MnSO4 [F-43m]; r2SCAN+U; conduction-band density-of-states effective mass: 0.67 m_e; N_c at 300 K: 1.4e+19 per cm³; energy separation to the next conduction band of the same spin: 0.67 eV; m_h*: 11 m_e; hole density-of-states effective mass: 17 m_e; effective density of states in the valence band at 300 K: 1.8e+21 per cm³
Fe2RhPd [I4/mmm, No. 139], double counting: fixed, bands: r2scan, kelvin: 600; r2SCAN+DMFT at 600 K with a fixed double counting, paramagnetic; PM-state E_gap (DMFT): 0.0 eV; largest long-lived local moment of the paramagnet along a single axis from dynamical mean-field theory: 2.79 μ_B; largest instantaneous local magnetic moment along one axis from DMFT: 2.95 μ_B
TiCuB [Cmcm], (100) surface, ending in TiCuB over TiCuB; r2SCAN; specific surface energy: 3.0 J/m^2
Cs2NaPt3RhTe6 [R-3m, No. 166]; HSE06; calculated min. direct gap: 1.26 eV
NaPtPO4 [I4/mcm, No. 140]; MACE-MPA-0+D3(BJ) (machine-learned potential); second-order elastic constant C44: 17.46 GPa; highest Γ-point phonon frequency of the simulation cell: 970.1 cm^-1; ν (Hill average): 0.286; longitudinal wave velocity of the polycrystalline aggregate: 3.701 km s⁻¹; polycrystalline transverse sound velocity: 2.025 km s⁻¹; θ_D from elastic constants: 276.5 K
EuIr2P2 [P3221], at 300 K; r2SCAN; lattice thermal conductivity along the a axis within a single 100 nm grain: 2.6 W/m·K; intragranular κ_lat along the b axis (grain size 100 nm): 2.6 W/m·K; c-axis κ_ph within one 100 nm crystallite: 4.8 W/m·K
Na5P3O10·6H2O [P-1]; HSE06; calculated bandgap energy: 6.5 eV
monolayer WSe2 on VSe2; r2SCAN+rVV10 with HSE06 band edges (remark: this method failed a lab check: a barrier's change between two contacts, against spectra); barrier height Φ_Bn: 1.492 eV; barrier height Φ_Bp: 0.257 eV